[DFT (r2SCAN)] orthorhombic Pb3Li14Rb2O14 (space group Immm): hydrostatic pressure coefficient of the energy gap = 61.6 meV/GPa, theoretical V(dE_g/dV) = -4.87 eV, theoretical rate of change of the minimum vertical gap with the natural logarithm of volume = -4.72 eV, bulk modulus = 79.0 GPa